Computed values

## L21 Co$_2$CrGa
r2SCAN+DMFT at 600 K with a fixed double counting results
relative change in ρ at one-tenth of the assumed scattering rate: 10 %
paramagnetic DMFT electronic thermal conductivity at 600 K: 9.0 W/(m·K)